| crystal | symmetry | method | remark | result |
|---|---|---|---|---|
| WNi2 | P6/mmm | BEEF-vdW | - | unit cell volume 37.61 Å³; number of formula units Z 1; volume per atom 12.54 Å³ |
| ordered Pb3Hg0.5Zn0.5S4 | P2/m | SevenNet-l3i5 (machine-learned potential) | - | unit cell volume 437.8 Å³; number of atoms in the cell 16 |
| C8H8O3 | P-1 | r2SCAN+rVV10 | - | unit cell volume 332.5 Å³; number of atoms in the cell 38 |
| Fe4GaS8 | F-43m | GGA-PBE | not the ground state | unit cell volume (52 atoms) 874.6 Å³ |